Simulation summary

Within r2SCAN meta-GGA, BaRh5Sb2 (space group #71) is found to have a colour CIELAB (L*) of 82, a colour CIELAB (a*) of -1, a colour CIELAB (b*) of 6 and a colour CIELAB (C*) of 6. Pt2P (space group Cmc21) was studied in r2SCAN meta-GGA, where its colour CIELAB (L*) equals 78, its colour CIELAB (a*) equals 0.00, its colour CIELAB (b*) equals 5 and its colour CIELAB (C*) equals 5. Within r2SCAN meta-GGA, MgAg3Sn2 (space group Cmcm) is found to have a colour CIELAB (L*) of 89, a colour CIELAB (a*) of -1, a colour CIELAB (b*) of 2 and a colour CIELAB (C*) of 2. Within r2SCAN meta-GGA, Y3Rh5Si2 (space group #127) is found to have a colour CIELAB (L*) of 75, a colour CIELAB (a*) of 3, a colour CIELAB (b*) of 12 and a colour CIELAB (C*) of 13. Within r2SCAN meta-GGA, W6Ni6C (space group Fd-3m) is found to have a colour CIELAB (L*) of 82, a colour CIELAB (a*) of 1, a colour CIELAB (b*) of 5 and a colour CIELAB (C*) of 5. CrNi7 (space group #187) was studied in r2SCAN meta-GGA, where its colour CIELAB (L*) equals 84, its colour CIELAB (a*) equals 1, its colour CIELAB (b*) equals 6 and its colour CIELAB (C*) equals 6. Within r2SCAN meta-GGA, LaFe2Ge2 (space group #139) is found to have a colour CIELAB (L*) of 73, a colour CIELAB (a*) of 0.00, a colour CIELAB (b*) of 4 and a colour CIELAB (C*) of 4. Within r2SCAN meta-GGA, Ca3Cu4Zn4 (space group #217) is found to have a colour CIELAB (L*) of 83, a colour CIELAB (a*) of 9, a colour CIELAB (b*) of 7 and a colour CIELAB (C*) of 11.